{"formula": "potassium calcium titanium chloride (KCaTiCl6)", "sg": "C2/c", "xc": "r²SCAN+U+rVV10 shifted to the HSE06 gap", "direct absorption edge (α = 1 μm⁻¹) [eV]": 2.93, "computed offset of the absorption onset above the band gap [eV]": 0.13, "direct absorption edge (α = 10 μm⁻¹) [eV]": 5.10, "α_dir(589 nm) [per μm]": 0.00, "ideal solar cell efficiency for a 0.5 μm thick absorber with direct absorption only [%]": 1.2}
{"formula": "monoclinic BaBiO3(20-1) grown on trigonal PtS2(0001)", "xc": "r²SCAN+rVV10 with HSE06 band edges", "VBO (film relative to the substrate) [eV]": 0.61, "CBO (film relative to the substrate) [eV]": 0.00}
{"formula": "CaHfPd2", "sg": "P4/mmm", "xc": "r²SCAN", "ħω_p [eV]": 4.90, "root-mean-square Fermi velocity [×10⁵ m/s]": 5.76, "ρ_0 × λ [×10⁻¹⁶ Ω m²]": 12.6, "minimum plasma frequency [eV]": 4.40, "Drude plasma energy (maximum over directions) [eV]": 5.13, "resistivity–mean free path product along the best axis [×10⁻¹⁶ Ω m²]": 12.1}
{"formula": "calcium manganese oxide (Ca3Mn2O8)", "sg": "R-3m", "xc": "r²SCAN+U shifted to the HSE06 gap", "n(0)": 2.06, "optical permittivity ε_opt": 4.26, "index of refraction at 589 nm": 2.14, "long-wavelength birefringence": 0.022, "optical birefringence at 589 nm": 0.023, "Abbe no.": 19}
{"formula": "Ti2Fe", "sg": "Cmcm", "xc": "r²SCAN", "incompressibility [GPa]": 113}
{"formula": "NSSn", "sg": "P21/c", "xc": "r²SCAN+rVV10", "elastic constant C44 [GPa]": 36.3, "elastic constant C55 [GPa]": 5.6, "elastic constant C66 [GPa]": 2.1, "elastic constant C15 [GPa]": 0.4, "elastic constant C25 [GPa]": -3.9, "elastic constant C35 [GPa]": -8.2}
{"formula": "chromium rhodium telluride (CrRh2Te4)", "sg": "C2/m", "xc": "r²SCAN", "ΔH_f [eV per atom]": -0.4}
{"formula": "FeOsZn", "sg": "P4/nmm", "xc": "r²SCAN", "net magnetic moment μ [Bohr magnetons per atom]": 0.0}